r2SCAN gives wollastonite (CaSiO3) [P-1] a largest principal value of the lattice thermal conductivity tensor at 300 K calculated with the r²SCAN functional of 5.74 W/(m K).